With DFT (PBEsol), we obtain for CuBaSi2P3 [P2_1/m] a minimum optical phonon frequency ω_min at the Γ point (imaginary modes negative) of 58.77 cm-1.
With DFT (r2SCAN), we obtain for ZrO2 [P42/nmc] (+4.5% shear strain between [100] and [001]) a minimum optical phonon frequency ω_min at the Γ point (imaginary modes negative) of 109.0 cm-1, an average high-frequency dielectric constant of 5.056 and a static refractive index n(0) averaged over directions of 2.249. In experiments on ZrO2 (tetragonal, P42/nmc), the refractive index is 2.05 (film, visible region, approximate). In experiments on unstrained ZrO2 (tetragonal, P42/nmc), the electronic permittivity is 4.9 (average over directions).